DFT results

compound & space group & method & result \\
\hline
Ag$_2$TaNbO$_6$ (silver tantalum niobium oxide) & R3, No. 146 & MACE-MPA-0 (machine-learned potential) & unit cell volume (hexagonal axes) 380.4 Å³; number of formula units Z 3; volume per atom 12.68 Å³ \\
KNaZnH4 & P21/m & r2SCAN meta-GGA & unit cell volume (14 atoms) 200.8 Å³; volume per atom 14.34 Å³ \\
Mg$_7$S$_2$Se$_2$Te$_3$ & R3m, No. 160 & GGA-PBEsol & unit cell volume (hexagonal axes, Z = 3) 1173 Å³ \\
Li2AsPSe4 & P1 & PW91 & unit cell volume (8 atoms) 177.8 Å³ \\
MgCaZn3Te5 & Imm2 & rVV10 & unit cell volume 667.4 Å³; number of atoms in the cell 20 \\
RuCo2NiRhAl5 & Amm2 & GGA-PBEsol & unit cell volume (20 atoms) 243.5 Å³; volume per atom 12.17 Å³ \\
Fe$_3$Al$_3$Te$_4$O$_4$ & R3m, No. 160 & GGA-PBE & unit cell volume (hexagonal axes, 42 atoms) 754.6 Å³ \\
Ti4Mn & P213 & r2SCAN meta-GGA & unit cell volume (20 atoms) 333.6 Å³ \\